Crystal, Symmetry, Functional, Remark, Result
intermetallic Y2Ni4ZnSn3, "P-4m2, No. 115", r2SCAN meta-GGA, -, DOS at EF with SOC 0.64 per eV per atom
intermetallic V2WRu9, "R3m, No. 160", r2SCAN meta-GGA, -, DOS at EF with SOC 1.06 per eV per atom; spin-orbit-corrected cohesive energy E_coh 6.07 eV atom⁻¹
platinum gold silicide (Pt5AuSi), "P4/mmm, No. 123", r2SCAN meta-GGA, -, DOS at EF with SOC 0.57 per eV per atom
intermetallic LaYIr4, "F-43m, No. 216", r2SCAN meta-GGA, -, DOS at EF with SOC 0.68 per eV per atom; spin-orbit-corrected cohesive energy E_coh 6.38 eV atom⁻¹
intermetallic Hf2Ru3Al, "P4/mmm, No. 123", r2SCAN meta-GGA, -, DOS at EF with SOC 0.34 per eV per atom; spin-orbit-corrected cohesive energy E_coh 6.49 eV atom⁻¹
CaLaSb4, Cmmm, r²SCAN+rVV10, -, DOS at EF with SOC 0.31 per eV per atom
TaCoIrZn, F-43m, r2SCAN meta-GGA, -, DOS at EF with SOC 0.31 per eV per atom; spin-orbit-corrected cohesive energy E_coh 5.45 eV atom⁻¹
lanthanum gold germanide (LaAuGe), "P6_3/mmc, No. 194", r2SCAN meta-GGA, -, DOS at EF with SOC 0.24 per eV per atom
Y2Ni2IBr, "P3m1, No. 156", r²SCAN+rVV10, -, DOS at EF with SOC 0.60 per eV per atom
intermetallic Ni3RuPt12, "P4/mmm, No. 123", r2SCAN meta-GGA, -, DOS at EF with SOC 1.25 per eV per atom; spin-orbit-corrected cohesive energy E_coh 5.14 eV atom⁻¹
Ta14V, P42/mnm, r2SCAN meta-GGA, -, DOS at EF with SOC 0.74 per eV per atom; spin-orbit-corrected cohesive energy E_coh 7.34 eV atom⁻¹
Ca2Ir4GeSi3, "P-4m2, No. 115", r2SCAN meta-GGA, -, DOS at EF with SOC 0.40 per eV per atom
iridium platinum boride (IrPt3B2), "C2/m, No. 12", r2SCAN meta-GGA, -, DOS at EF with SOC 0.35 per eV per atom; spin-orbit-corrected cohesive energy E_coh 5.91 eV atom⁻¹
intermetallic NiIr2Zn5, "I4/mmm, No. 139", r2SCAN meta-GGA, -, DOS at EF with SOC 0.30 per eV per atom; spin-orbit-corrected cohesive energy E_coh 3.31 eV atom⁻¹
platinum iridium selenide (Pt5IrSe12), "C2/m, No. 12", r²SCAN+rVV10, -, DOS at EF with SOC 0.23 per eV per atom
intermetallic Cu6Au5In, "Cmmm, No. 65", r2SCAN meta-GGA, -, DOS at EF with SOC 0.29 per eV per atom
LaPtSn3, P21/m, r2SCAN meta-GGA, -, DOS at EF with SOC 0.33 per eV per atom
ordered Hf0.5Zr0.5Fe2, "F-43m, No. 216", r2SCAN meta-GGA, -, DOS at EF with SOC 0.56 per eV per atom; spin-orbit-corrected cohesive energy E_coh 5.23 eV atom⁻¹
PrNi5Sn, P63/mmc, r2SCAN meta-GGA, 4f levels left out, DOS at EF with SOC 0.68 per eV per atom
La2SbTe, "R-3m, No. 166", r²SCAN+rVV10, -, DOS at EF with SOC 0.45 per eV per atom
La4AuGeN, "Cmcm, No. 63", r2SCAN meta-GGA, -, DOS at EF with SOC 0.18 per eV per atom
cobalt manganese telluride (CoMnTe6), "R-3, No. 148", r2SCAN meta-GGA, -, DOS at EF with SOC 0.42 per eV per atom
barium aluminum antimonide (Ba7Al4Sb9), "Pmmn, No. 59", r²SCAN+rVV10, -, DOS at EF with SOC 0.03 per eV per atom
TaRhTe4, Pmn21, r²SCAN+rVV10, -, DOS at EF with SOC 0.13 per eV per atom
Ca2NiIrN2, P42/mnm, r2SCAN meta-GGA, -, DOS at EF with SOC 0.40 per eV per atom; spin-orbit-corrected cohesive energy E_coh 4.89 eV atom⁻¹
UNSe, "P4/nmm, No. 129", r2SCAN meta-GGA, -, DOS at EF with SOC 0.77 per eV per atom
intermetallic TaNbRhCu, "Pmmm, No. 47", r2SCAN meta-GGA, -, DOS at EF with SOC 0.71 per eV per atom; spin-orbit-corrected cohesive energy E_coh 5.96 eV atom⁻¹
bismuth indium selenide (BiIn2Se4), "Imma, No. 74", r²SCAN+rVV10, -, DOS at EF with SOC 0.29 per eV per atom
calcium hafnium zirconium nitride (CaHfZr2N4), "Imma, No. 74", r2SCAN meta-GGA, -, DOS at EF with SOC 0.22 per eV per atom; spin-orbit-corrected cohesive energy E_coh 6.65 eV atom⁻¹
radium europium uranium oxide (Ra2EuUO6), "P2_1/c, No. 14", r2SCAN meta-GGA, -, DOS at EF with SOC 1.06 per eV per atom
HfTaTe4, C2/m, r²SCAN+rVV10, -, DOS at EF with SOC 0.46 per eV per atom
actinium magnesium technetium oxide (Ac3Mg2TcO9), "P-3m1, No. 164", r2SCAN meta-GGA, -, DOS at EF with SOC 0.32 per eV per atom